Task: estimate the a calculation of effective masses (r²SCAN on HSE06's structure, without spin-orbit coupling) result for rocksalt-derived Mg2NbN3 (C2/m, no. 12).
Answer: distance from the electrons' edge to the other spin's 0.00 eV, electrons' distance to the next band at their edge 1.21 eV, holes' least distance to the next band, among the states near their edge 0.00 eV, hole mass in the lightest direction 0.58 mₑ, hole mass in the heaviest direction 2.05 mₑ and distance from the holes' edge to the other spin's 0.00 eV